Be$_3$F$_9$KV (P$\bar{6}$c2, no. 188); r²SCAN+U; energy above hull 0.0 meV/atom; density 2.59 g/cm³
CaCu3(P2O7)2 (P21/c); r²SCAN+U; energy above hull 27 meV/atom; density 3.90 g/cm³